Simulation summary

r2SCAN+rVV10 with HSE06 band edges predicts that a film of ZnSe2 (110) on hexagonal MoTe2 (0001) has a valence band offset of ZnSe2 with respect to MoTe2 of 0.00813 eV and a conduction band offset of ZnSe2 with respect to MoTe2 of 0.452 eV.
r2SCAN+rVV10 with HSE06 band edges predicts that a film of CuAlSe2 (103) on AgAlS2 (103), coincidence cell 2 (remark: not checked against measurements) has a valence band offset of CuAlSe2 with respect to AgAlS2 of 1.04 eV and a conduction band offset of CuAlSe2 with respect to AgAlS2 of 0.16 eV.
r2SCAN+rVV10 with HSE06 band edges predicts that F-43m CdSe(110) on Ia-3d Gd3Ga5O12(110) (remark: 4f levels left out) has a valence band offset of CdSe with respect to Gd3Ga5O12 of 2.13 eV and a conduction band offset of CdSe with respect to Gd3Ga5O12 of -1.68 eV.
r2SCAN+rVV10 with HSE06 band edges predicts that R-3c TeO3(11-20) on F-43m CdS(110) has a valence band offset of TeO3 with respect to CdS of -1.91 eV and a conduction band offset of TeO3 with respect to CdS of -0.87 eV.
r2SCAN+rVV10 with HSE06 band edges predicts that P63/m AcCl3(11-20) on P42/mnm SnO2(100) has a valence band offset of AcCl3 with respect to SnO2 of 0.354 eV and a conduction band offset of AcCl3 with respect to SnO2 of 3.78 eV.
r2SCAN+rVV10 with HSE06 band edges gives a film of BaAl2O4 (0001) on MoSe2 (0001), coincidence cell 2 a valence band offset of BaAl2O4 with respect to MoSe2 of -1.14 eV and a conduction band offset of BaAl2O4 with respect to MoSe2 of 3.10 eV.
r2SCAN+rVV10 with HSE06 band edges predicts that a film of tetragonal ZrO2 (101) on ZnSnSb2 (101) has a valence band offset of ZrO2 with respect to ZnSnSb2 of -4.12 eV and a conduction band offset of ZrO2 with respect to ZnSnSb2 of 1.21 eV.
r2SCAN+rVV10 with HSE06 band edges gives a film of SrS2 (112) on MoSe2 (0001) a valence band offset of SrS2 with respect to MoSe2 of 0.760 eV and a conduction band offset of SrS2 with respect to MoSe2 of 1.73 eV.
r2SCAN+rVV10 with HSE06 band edges gives a film of Ag3PS4 (010) on Sb2Te3 (0001) a valence band offset of Ag3PS4 with respect to Sb2Te3 of -0.922 eV and a conduction band offset of Ag3PS4 with respect to Sb2Te3 of 1.16 eV.
r2SCAN+rVV10 with HSE06 band edges gives a film of BaAgP (10-12) on GeSe (100), coincidence cell 2 a valence band offset of BaAgP with respect to GeSe of 0.718 eV and a conduction band offset of BaAgP with respect to GeSe of 0.121 eV.
r2SCAN+rVV10 gives a film of cubic CdS (110) on CuBr (110) (remark: not checked against measurements) a valence band offset of CdS with respect to CuBr of -1.53 eV and a conduction band offset of CdS with respect to CuBr of -0.88 eV.
r2SCAN+rVV10 with HSE06 band edges gives a film of NdN (100) on Ba2SnO4 (001) (remark: 4f levels left out) a valence band offset of NdN with respect to Ba2SnO4 of 2.43 eV and a conduction band offset of NdN with respect to Ba2SnO4 of -1.50 eV.